First-principles data

With DFT (PBEsol), we obtain for trigonal SiC (P3m1, #156) ((11-20) biaxial strain, ε = -2%) a directionally averaged hole effective mass (harmonic mean) of 0.568 m_0, an energy relative to the unstrained structure of 14.65 meV atom⁻¹ and an average in-plane normal stress (+ tensile, − compressive) of -11.62 GPa. As measured, unstrained SiC (6H, P63mc) has a hole mass of 1 m_e (single overall value).
Calculations on BaCa2MgSi2O8 (P-3) with r2SCAN meta-GGA yield a frequency of the strongest IR mode of 882 cm^-1, an absolute infrared intensity of the most intense band of 2742 km/mol, a summed IR intensity ΣI_IR of 9262 km/mol and a maximum polar-mode LO frequency ω_LO of 1078 cm^-1.
Calculations on CsScCl4 (Pbcn) with r2SCAN+rVV10 yield an energy spacing of the two uppermost valence bands of 0.00 eV.
Calculations on orthorhombic PdAu3In (Cmcm, #63) with r2SCAN meta-GGA yield a shear modulus of 31 GPa and an elastic modulus (E) of 86 GPa.
With r2SCAN meta-GGA, we obtain for monoclinic CaBiO2F (P21/m, #11) a C44 of 39.9 GPa, a C55 of 15.6 GPa, a C66 of 37.5 GPa, a C15 of -3.1 GPa, a C25 of -17.7 GPa and a C35 of -23.6 GPa.
Calculations on rhombohedral ScTiN2 (R-3m, #166) (spin-orbit: if heavy) with r2SCAN meta-GGA yield a r2SCAN electron-phonon resistivity at room temperature in the lowest-resistivity direction, including any SOC correction of 14.61 μΩ cm, a resistivity along the most resistive direction divided by that along the least resistive (r²SCAN, any spin-orbit correction included) of 1.07, a phonon contribution to the resistivity at 77 K from Ziman's formula with the r2SCAN functional and any spin-orbit coupling (SOC) correction of 0.74 μΩ cm, a phonon-limited temperature coefficient of resistivity α (300 K) of 0.489 % per K, a Drude momentum relaxation time of electrons at room temperature in r2SCAN, with any spin-orbit coupling correction included of 9.7 fs and an unscreened plasma frequency (r2SCAN, spin-orbit corrected where applicable) of 5.74 eV.
With r2SCAN meta-GGA, we obtain for hexagonal Y2Pd3Al (P63/mmc, #194) a density of states at the Fermi energy of 0.58 per eV per atom.
With r2SCAN with HSE06 band edges, we obtain for an O vacancy defect in rhombohedral alite (Ca3SiO5) (3a position (0, 0, 0.94), optimal growth conditions for forming this defect) (remark: further charges may be stable; The perfect crystal gains by a distortion that a defect or a carrier set off in another calculation, so it is probably unstable at 0 K, and these numbers are for the undistorted form) a defect formation energy with E_F halfway between the VBM and CBM of -0.73 eV.
Calculations on the largely disordered CaNb–a-HfSiO4 interface, interfacial oxygen 7 nm⁻² with r2SCAN meta-GGA (remark: a learned potential made the glass; this method failed its lab check) yield a Φ_m,eff of 3.509 eV.
With r2SCAN meta-GGA, we obtain for BaLa2TiN4 (Cmcm) an atomic volume of 18.3 Å³/atom.
With r2SCAN meta-GGA, we obtain for monoclinic AuSi (C2/m, #12) an average Au Bader charge of -0.61 e and an average Si Bader charge of 0.61 e.
With r2SCAN meta-GGA, we obtain for rhombohedral ScO (R-3m, #166) a resistivity–mean free path product along the worst axis of 251 ×10⁻¹⁶ Ω m².
Calculations on monoclinic RbBiO2 (C2/c, #15) with r2SCAN meta-GGA yield a bulk modulus B of 27 GPa.
Calculations on conduction-band electrons in leiteite (ZnAs2O4) with r2SCAN + SOC yield a Seebeck coefficient (1e+18 cm⁻³ doping, 600 K) of -684 uV/K, a Seebeck coefficient (1e+19 cm⁻³ doping, 600 K) of -486 uV/K, a Seebeck coefficient (1e+20 cm⁻³ doping, 600 K) of -290 uV/K and a Seebeck coefficient (1e+21 cm⁻³ doping, 600 K) of -118 uV/K.
Calculations on orthorhombic V2Ir2Ge7Si2(010) surface (Imm2, #44) with r2SCAN meta-GGA (remark: may be polar) yield a surface energy γ of 0.99 J m-2.
Calculations on tetragonal Ag4NiF6 (P4/mnc, #128) with HSE06 hybrid DFT yield a calculated smallest direct gap of 2.57 eV.
Calculations on Cs4Th2(P2S6)3 (P-1) with r2SCAN+rVV10 yield a bulk modulus B of 20 GPa.
With r2SCAN and r2SCAN+rVV10, we obtain for tetragonal BaGaAlTe4 (P4/nbm, #125) a static dielectric constant κ of 10.2.
With r2SCAN meta-GGA, we obtain for orthorhombic CaFeIr (Imma, #74) a bulk modulus B of 119 GPa.
With PBEsol+DMFT, we obtain for Ni5Cu (P4/mmm) a largest persistent d-electron local moment in the paramagnet of 0.324 μ_B, a maximum equal-time d-shell moment of 1.042 μ_B and a quasiparticle mass enhancement of 2.251.
Calculations on Pd2PbBi (Cm) with r2SCAN meta-GGA yield a 400–700 nm absorption cross section per volume of a sphere in water in the small-particle limit of 14 μm²/μm³ and a 700–1350 nm absorption cross section per volume of a sphere in water in the small-particle limit of 3.6 μm²/μm³.
With HSE06 hybrid DFT, we obtain for orthorhombic MnCo3Ga2(010) surface (Cmmm, #65) (11.9 Å thick film) (remark: doubtful: the cells may be in different spin or electronic states, so their differences needn't come from the stated change) a N(E) within ~0.2 eV of E_F of 0.237 states/eV per atom and a degree of spin polarisation around E_F of 10.20 %.
Calculations on tetragonal LaY4 (I4/m, #87) with rev-vdW-DF2 yield a N(E) within ~0.2 eV of E_F of 1.557 states/eV per atom.
Calculations on LiGdOS (P4/nmm) with r2SCAN meta-GGA yield a hole effective mass in the ab plane of 1.1 m_0 and a m*_h,∥c of 1.5 m_0.